Calculated properties

Crystal; Space group; Theory; Remark; Result
Hf2BeAl3; R-3m; r²SCAN; -; unit cell volume (hexagonal axes, 18 atoms) 289.3 Å³
PuAcPO2; Cmcm; r²SCAN; -; "unit cell volume (20 atoms) 387.6 Å³; volume per atom 19.38 Å³"
boron nitride; P63/mmc; r2SCAN+rVV10; -; "unit cell volume 37.88 Å³; number of formula units Z 2"
TaNb4C2N3; P-6m2; MACE-MPA-0 (machine-learned potential); -; "unit cell volume 112.5 Å³; number of atoms in the cell 10; volume per atom 11.25 Å³"
SnGe; Fm-3m; LDA; -; "unit cell volume 180.1 Å³; number of formula units Z 4"
InGeBr3; R-3; MACE-MPA-0 (machine-learned potential); doubtful: it relaxed to a cell whose proportions differ from the given one's by over 8%; "unit cell volume (hexagonal axes) 1276 Å³; number of atoms in the cell 30; volume per atom 42.52 Å³"
lithium thiogallate; Cm; PET-OMAD-S+D3(BJ) (machine-learned potential); -; unit cell volume (8 atoms) 150.8 Å³
Pt2NiTe6; R-3; PET-OMAD-S (machine-learned potential); -; "unit cell volume (hexagonal axes) 634.2 Å³; number of atoms in the cell 27; volume per atom 23.49 Å³"